{"formula": "Nb2NiSe2S4", "sg": "No. 12", "xc": "r2SCAN+rVV10", "C46 [GPa]": -2.9}
{"formula": "Pd2AuSn", "sg": "P4/mmm", "xc": "SCAN+rVV10", "heat of formation [eV per atom]": -0.34}
{"formula": "Sc6ZnTe2", "sg": "No. 189", "case": "(10-10) face, film thickness 20.0 Å", "xc": "r2SCAN+SOC", "work function [eV]": 3.46}
{"formula": "IrCo2Cu2Al", "sg": "No. 44", "case": "pressurized to 12 GPa", "xc": "LDA", "total magnetic moment per atom [Bohr magnetons per atom]": 0.32}
{"formula": "In7Sn", "sg": "No. 225", "xc": "r2SCAN", "number of 5s electrons per indium atom in filled states": 1.3, "band center ε_5s − E_F of occupied In states [eV]": -4.43, "number of 5p electrons per indium atom in filled states": 1.7, "band center ε_5p − E_F of occupied In states [eV]": -3.71, "number of 5s electrons per tin atom in filled states": 1.6, "band center ε_5s − E_F of occupied Sn states [eV]": -6.41}
{"formula": "VReS3Se", "sg": "P3m1", "xc": "HSE06+D3(BJ)", "remark": "doubtful: a missing or small moment may come from starting with too little spin, or none; without LO-TO splitting", "highest phonon wavenumber at q = 0 (without LO–TO splitting) [cm^-1]": 487}
{"formula": "FrLi3S2", "sg": "No. 164", "xc": "PET-MAD-S 1.6 (machine-learned potential)", "heat of formation [eV per atom]": -1.13}
{"formula": "Cs2ZrAg2Po4", "sg": "No. 21", "xc": "r2SCAN+rVV10", "d_NN(Zr–Po) [Å]": 2.85, "d_NN(Ag–Po) [Å]": 2.89, "d_NN(Cs–Po) [Å]": 3.97}
{"formula": "Ca4IrPd", "sg": "No. 15", "case": "193Ir Mössbauer parameters", "xc": "r2SCAN", "δ(Ir) relative to metallic Ir [mm/s]": 1.73}
{"formula": "VCrIr3Co3", "sg": "No. 187", "xc": "PBEsol+SOC", "remark": "doubtful: the run may have ended in a false, metastable or unconverged electronic or spin state", "total magnetic moment per atom [Bohr magnetons per atom]": 0.03}
{"formula": "LiH (100) (Fm-3m)/BaTiO3 (100) (Amm2) heterojunction", "xc": "r2SCAN+rVV10 with HSE06 band edges", "valence band discontinuity ΔE_v (positive if higher in LiH) [eV]": 1.89, "conduction band discontinuity ΔE_c (positive if higher in LiH) [eV]": 2.33}
{"formula": "Nb2VO4", "sg": "No. 60", "xc": "a learned potential, on a structure that the potential relaxed and DFT didn't", "mean atomic volume of the structure optimised with a machine-learned potential and not with DFT [A^3/atom]": 10.92, "energy of formation ΔE_f from a machine-learned interatomic potential at the geometry optimized with that potential rather than DFT [eV per atom]": -2.377, "energy relative to competing phases from a machine-learning potential, on a geometry optimized with the potential but not with DFT [meV atom⁻¹]": 87}